DFT results

When the (101) surface of DyK5O4 (Pmmn, No. 59) is calculated with HSE06, as a correction to r2SCAN (remark: 4f levels left out), the ionization energy of the lowest-energy surface (HSE06) is 3.45 eV and the surface EA (HSE06) is 0.00 eV.